DFT results

The (110) facet of TaPt (No. 123) (d_slab = 13.8 Å) was studied in DFT-r2SCAN, where its DOS near E_F (about ±0.2 eV) equals 0.725 states/eV per atom.